Calculated properties

Q: What does DFT-HSE06 give for MgCd3STe3 (P3m1)?
A: The unit-cell volume (8 atoms) is 256.9 Å³.